| formula | space group | theory | result |
|---|---|---|---|
| omega-phase titanium | - | DFT-PBEsol | cell volume 49.44 Å³; number of atoms in the cell 3 |
| Hg2PoTe | P4/mmm, tetragonal | DFT (LDA) | conventional cell volume (Z = 1) 111.3 Å³; volume per atom 27.82 Å³ |
| Dy2ZnS4 | Pnma, orthorhombic | r²SCAN+rVV10 | cell volume V 658.8 Å³; number of formula units Z 4 |
| Hf2NbSb | P4/mmm, tetragonal | PET-OMat-S (machine-learned potential) | unit cell volume 83.48 Å³; number of atoms in the cell 4 |